Simulation summary

- Sr2GaSbTe5 [#36]: r2SCAN+rVV10 non-polar reference's energy above the crystal 122 meV/atom